Computed values

## orthorhombic bismuth triselenide in Pnma, #62, mobile electrons
HSE06 + SOC results
S at carrier concentration 1e+18 cm⁻³ and T = 300 K: -487 μV K⁻¹
S at carrier concentration 1e+19 cm⁻³ and T = 300 K: -291 μV K⁻¹
S at carrier concentration 1e+20 cm⁻³ and T = 300 K: -111 μV K⁻¹
S at carrier concentration 1e+21 cm⁻³ and T = 300 K: -30 μV K⁻¹